Computed values

1. RaGeO3 [R-3m]: Boltzmann equation in r2SCAN relative coherence contribution to the lattice thermal conductivity at 300 K (BTE, r2SCAN) 8.22 %, lattice thermal conductivity anisotropy κ$_{max}$/κ$_{min}$ at 300 K (r2SCAN) 1.17, lowest directional κ$_{L}$ at 300 K (r2SCAN) 4.08 W/m-K, mode-averaged phonon linewidth normalized by frequency at 300 K with the r2SCAN meta-GGA 3.1 %, isotropic average of the lattice thermal conductivity tensor at 300 K (Boltzmann transport, r2SCAN meta-GGA) 4.31 W/m-K
2. Rb2NiOsO6 [P-3m1]: HSE06 largest magnitude of the magnetisation integrated over one Ni-centred atomic sphere 1.61 μB